Formula & Symmetry & Functional & Result \\
\hline
orthorhombic Mo₃HoB₇ & Pnma & r²SCAN & volume of the conventional unit cell 436.0 Å³; number of formula units Z 4 \\
hexagonal In₂PdIrMg₄ & P6̄m2 & GGA-PBEsol & volume of the conventional unit cell (Z = 1) 154.2 Å³ \\